Simulation summary

[GGA-PBEsol] Ti (space group Pm-3n): cell volume V = 133.8 Å³, number of atoms in the cell = 8
[r2SCAN+rVV10] LiMgPtSb (space group F-43m): cell volume V (16 atoms) = 274.2 Å³, volume per atom = 17.14 Å³
[r²SCAN] Sr2IrSiC6 (space group P-6m2): cell volume V (Z = 1) = 148.1 Å³
[r²SCAN] Ce2ThCmO8 (space group P4/mmm): cell volume V = 163.8 Å³, number of atoms in the cell = 12
[r²SCAN] Ti2RhIrSb2 (space group Pm): cell volume V (Z = 4) = 458.6 Å³
[r²SCAN] LiSbSe2 (space group C2/c): cell volume V = 389.6 Å³, number of atoms in the cell = 16
[revPBE+D3] BiSbTeSe2 (space group R3m): cell volume V (hexagonal axes, Z = 3) = 423.3 Å³
[vdW-DF2] Ge3S5Se (space group R3): cell volume V (hexagonal axes) = 619.6 Å³, number of formula units Z = 3
[GGA-PBEsol] KCeRu2O6 (space group P4/mmm): cell volume V (Z = 1) = 117.8 Å³
[r²SCAN] Pr2Pd2O5 (space group P42/m): cell volume V (Z = 2) = 248.2 Å³
[GGA-PBEsol] LiTiIrSn (space group F-43m): cell volume V = 243.1 Å³, number of formula units Z = 4, volume per atom = 15.19 Å³
[r2SCAN+rVV10] La2Se2S (space group Pnma): cell volume V = 539.6 Å³, number of formula units Z = 4